First-principles data

1. Sr4In2Ga (space group R-3m): DFT (r2SCAN) conventional cell volume (hexagonal axes) 779.1 Å³, number of atoms in the cell 21
2. LaRu2Al2B (space group P4/mmm): DFT-PBEsol conventional cell volume 98.51 Å³, number of formula units Z 1
3. Hf5N4 (space group R-3m): PET-MAD-S 1.6 (machine-learned potential) conventional cell volume (hexagonal axes, Z = 3) 348.1 Å³, volume per atom 12.89 Å³
4. MgC2O4 (space group P21/c): DFT (r2SCAN) conventional cell volume (14 atoms) 141.3 Å³
5. ZrCuAl (space group P-62m): r²SCAN+D3(BJ)-ATM conventional cell volume (Z = 3) 146.9 Å³
6. CuZn2GaTe4 (space group I-42m): DFT (r2SCAN) conventional cell volume 446.9 Å³, number of atoms in the cell 16
7. LiSe2 (space group Pa-3): WC conventional cell volume (Z = 4) 251.3 Å³
8. Sc2AuAl3 (space group R-3m): DFT (r2SCAN) conventional cell volume (hexagonal axes) 321.7 Å³, number of formula units Z 3
9. PbSnSb2 (space group R3m): PBE+D3(BJ) conventional cell volume (hexagonal axes, Z = 3) 480.7 Å³
10. SrAuSeF (space group P4/nmm): PET-MAD-S 1.6 (machine-learned potential) conventional cell volume 161.7 Å³, number of formula units Z 2
11. BeGa2Se4 (space group Pmn21): r²SCAN+rVV10 conventional cell volume (14 atoms) 312.8 Å³
12. Ag4FCl3 (space group P4/mmm): SevenNet-0 (machine-learned potential) conventional cell volume 167.4 Å³, number of formula units Z 1
13. V5As (space group Cmmm): DFT (r2SCAN) conventional cell volume (12 atoms) 159.5 Å³
14. GeScSb3Te7 (space group P3m1): rev-vdW-DF2 conventional cell volume 373.4 Å³, number of formula units Z 1
15. Sr6As3P (space group Cm): PET-MAD-S 1.6 (machine-learned potential) (remark: doubtful: it relaxed to a cell whose proportions differ from the given one's by over 8%) conventional cell volume 659.5 Å³, number of formula units Z 2, volume per atom 32.97 Å³
16. Ni2TaTe2 (space group Pnma): DFT-PBE conventional cell volume 439.6 Å³, number of atoms in the cell 20
17. In2SnO5 (space group C2/c): r²SCAN+rVV10 conventional cell volume 408.0 Å³, number of formula units Z 4, volume per atom 12.75 Å³
18. Ba2GdTaO6 (space group Fm-3m): DFT (r2SCAN) conventional cell volume (Z = 4) 618.4 Å³
19. TeSe2 (space group C2): rev-vdW-DF2 conventional cell volume 164.8 Å³, number of formula units Z 2, volume per atom 27.47 Å³
20. Na2AuInP2 (space group P-4m2): DFT-PBE conventional cell volume (Z = 1) 129.9 Å³
21. Zr9N10 (space group P63/mmc): DFT-PBEsol conventional cell volume 453.3 Å³, number of atoms in the cell 38
22. Sr8Ag2Au (space group C2/m): DFT (r2SCAN) conventional cell volume 982.5 Å³, number of atoms in the cell 22
23. MoSiC2 (space group P-4m2): SevenNet-0 (machine-learned potential) conventional cell volume (4 atoms) 46.43 Å³, volume per atom 11.61 Å³
24. InGaPAs (space group R3m): DFT (r2SCAN) conventional cell volume (hexagonal axes) 582.2 Å³, number of formula units Z 6